First-principles data

Calculations on Ba2PCl in R-3m (at 300 K) with r²SCAN+rVV10 yield a percentage ratio of third-order to harmonic forces under classical thermal sampling of 20, a 4ph percentage of the scattering rate of heat-carrying modes of 14 and a percentage of κ_lat carried by phonon coherences of 3.
With r²SCAN+rVV10, we obtain for ordered W0.25Mo0.75S2 in P-6m2 (absolute temperature 600 K) a percentage ratio of third-order to harmonic forces under classical thermal sampling of 17, a 4ph percentage of the scattering rate of heat-carrying modes of 6 and a percentage of κ_lat carried by phonon coherences of 0.00.